{"formula": "Zn2SnGeN4", "sg": "Pmn21", "case": "Al-for-Zn substitution (AlZn)", "xc": "a hydrogen-like model (on r2SCAN's band mass)", "remark": "a hydrogen-like estimate", "defect's deepest level by HSE06, from the nearer band edge [eV]": 0.02, "Al's donor level below the conduction-band bottom, by HSE06 [eV]": 0.02}